Simulation summary

| crystal | symmetry | case | method | remark | result |
|---|---|---|---|---|---|
| Y2AgAl8 | P4/mmm | - | r2SCAN meta-GGA | - | real part ε1 of the complex permittivity for 633 nm light 8.3; imaginary part of the relative permittivity at 633 nm 26 |
| Au₈CuMg₂ | Immm, orthorhombic | - | r2SCAN meta-GGA | - | intraband plasma frequency 6.26 eV; √⟨v_F²⟩ 9.74 ×10⁵ m/s; ρ0λ product 12.9 ×10⁻¹⁶ Ω m²; minimum unscreened plasma frequency 5.55 eV; maximum Drude plasma frequency 6.77 eV; ρλ product along the best axis 11.3 ×10⁻¹⁶ Ω m² |
| Bi4O3(BO3)2 | P21/c | - | r2SCAN meta-GGA | - | electron–LO-phonon coupling constant αe 3.16; conduction-band polaron binding energy 152 meV; electron polaron effective mass 1.9 m_e; Frohlich coupling strength for holes 6.15; averaged LO-phonon energy ELO 46 meV |
| C40 VGe2 | P6422 | - | r2SCAN meta-GGA | - | shear modulus 114 GPa; elastic modulus 271 GPa; negative ratio of transverse to axial strain 0.19; density ρ 7.52 g cm⁻³; bulk modulus of elasticity 144 GPa; universal elastic anisotropy (AU) 0.03 |
| amorphous Zr0.6Al0.4O1.8 on GaN | - | - | r2SCAN with hybrid band edges | a learned potential made the glass | valence band offset Ev(GaN) − Ev(Zr₀.₆Al₀.₄O₁.₈) 1.26 eV |
| RhAg₂KCl₈ | P1̄, triclinic | - | r2SCAN+rVV10 | - | energy above the hull (EAH) 71 meV per atom; atomization energy per atom 2.90 eV per atom; density ρ 3.79 g cm⁻³ |
| VHI₄ | C2/c, monoclinic | - | r2SCAN+U+rVV10 | - | V local moment 2.03 Bohr magnetons |
| Ba2Y(CO3)2F3 | Pbcn | Zr on Y's site | r2SCAN with HSE06 band edges | - | no-phonon line energy for hole trapping by the defect in charge state 0 5.31 eV; reorganization energy for hole capture by the q = 0 defect 1.49 eV; avg. phonon energy (h⁺ capture at q = 0) 63 meV; lower limit on the Huang–Rhys factor for hole capture by a center of charge 0 23.5; classical hole capture barrier (q = 0) 2.45 eV; free-to-bound emission peak (radiative hole capture, initial q = 0) 3.82 eV |
| BiF₃ | Imm2, orthorhombic | - | r2SCAN shifted to the HSE06 gap with spin–orbit coupling | - | photon energy hν at the 1 per micron onset of direct absorption 5.80 eV; calculated offset of the absorption onset above the band gap 0.16 eV; photon energy hν at the 10 per micron onset of direct absorption 5.91 eV; direct contribution to the absorption coefficient at 589 nm 0.00 per μm; maximum theoretical PV efficiency for a 0.5-micrometer-thick absorber (direct absorption only) 0.0 % |
| Be₈Se₉ | Cm, monoclinic | - | HSE06 hybrid DFT | - | calculated band gap 0.77 eV |
| Rb₈IBr₄Cl₃ | R3̄m, rhombohedral | - | r2SCAN+rVV10 | - | energy above the hull (EAH) 18 meV per atom; atomization energy per atom 3.17 eV per atom; density ρ 3.26 g cm⁻³; DFT+SOC formation energy -2.041 eV per atom |
| FeCa₂TeO₆ | P2₁/c, monoclinic | - | r2SCAN+U | - | mean atomic volume 12.0 A^3/atom |
| Ni2VGa | Fm-3m | - | r2SCAN meta-GGA | - | closest Ni–Ga contact distance 2.49 Å; closest Ni–V contact distance 2.49 Å |
| Tl₃Dy₅ | P6₃/mcm, hexagonal | - | r2SCAN meta-GGA | - | imaginary part of the interband dielectric function at 3 eV 8.0; imaginary part of the interband dielectric function at 5 eV 9.9 |
| C10H7Br2NO2 | P-1 | - | HSE06 hybrid DFT | - | calculated band gap 4.08 eV |
| KFeC₂O₆ | R3̄, rhombohedral | - | r2SCAN+U | - | conduction-band density-of-states effective mass 14 m_e; Nc at 300 K 1.4e+21 per cm³; CB1–CB2 separation within the CBM spin channel 0.03 eV; effective mass (holes) 4.7 m_e; mh* (DOS) 7.6 m_e; VB effective density of states at 300 K 5.2e+20 per cm³ |